Simulation summary

At the r²SCAN level, Sr2BiCoO6 (space group P-1) shows a magnetic moment per atom of 0.00 μB per atom. According to r²SCAN, YbTiN2 (space group R-3m) has a magnetic moment per atom of 0.00 μB per atom.